| Formula | Space group | Functional | Longest distance from In to its first shell of neighbours [Å] |
|---|---|---|---|
| indium(I) selenide | Fmm2 | DFT (PBEsol) | 3.132 |